Formula & Space group & System & experimental value & Method & γ$_{surf}$ [J/m^2] \\
\hline
Th$_{7}$N$_{8}$(100) slab & Fm$\bar{3}$m & - & - & r2SCAN & 0.99 \\
Al$_{6}$Co(112) slab & Cmcm & no spin & - & r2SCAN & 1.02 \\
Hf4TaC5 & R-3m & (0001) surface, ending in half a plane of Ta over C & - & r2SCAN & 4.33 \\
Pd$_{7}$Se$_{2}$(100) slab & P2$_{1}$/c & terminated by Pd over Pd and Se & - & r2SCAN & 1.09 \\
Cu$_{2}$Hf(110) slab & I4/mmm & 9.2 Å film & - & PBEsol & 1.70 \\
hexagonal WC & P-6m2 & (0001) surface, ending in half a plane of C over W & WC (P-6m2): mean surface energy = 2.8 J/m² & r2SCAN & 4.65 \\
Al$_{2}$GaZr(212) slab & P4/mmm & - & - & PBEsol & 1.32 \\
Cu2ZnSiSe2S2 & P1 & (010) surface & - & r2SCAN & 0.49 \\
antiperovskite InLa$_{3}$O(221) slab & Pm$\bar{3}$m & - & - & r²SCAN+rVV10 & 1.23 \\
wittichenite Cu$_{3}$BiS$_{3}$(010) slab & - & terminated by CuS over Cu & - & r2SCAN & 0.40 \\
Hf2Rh & Fd-3m & (331) surface & - & r2SCAN & 2.04 \\
Zn$_{2}$Si$_{2}$Sb$_{3}$P(30$\bar{1}$) slab & C2 & - & - & r2SCAN & 0.68 \\
orthorhombic SiS2 & Ibam & (130) surface & - & r²SCAN+rVV10 & 0.13 \\
Sn$_{3}$Pt$_{7}$(100) slab & C2/m & 7.6 Å film & - & PET-OMat-S (machine-learned potential) & 0.80 \\
Zn$_{4}$MgSe$_{5}$(10$\bar{1}$1) slab & P3m1 & - & - & r2SCAN & 0.49 \\
AlTaTiC(10$\bar{1}$1) slab & P$\bar{3}$m1 & - & - & r2SCAN & 2.40 \\